First-principles data

Task: estimate the HSE06 result for Er2Te4O11 (C2/c) (remark: 4f levels left out).
Answer: calculated band gap 4.62 eV